Calculated properties

r2SCAN+rVV10 run on CuAgMoTe₄ [P222, orthorhombic] finished: unit cell volume (7 atoms) = 210.2 Å³
MACE-MPA-0+D3(BJ) (machine-learned potential) run on GeF4 [I-43m] finished: unit cell volume (Z = 2) = 175.0 Å³, volume per atom = 17.50 Å³